Al4 Sn1 (I4/m)
functional: GGA-PBEsol
unit cell volume: 184.3 Å³
number of atoms in the cell: 10